Calculated properties

We ran PBEsol+DMFT on LaCo2PtAl2 (space group Cccm) and found that its electronic heat capacity coefficient γ is 15.042 mJ/(mol K²).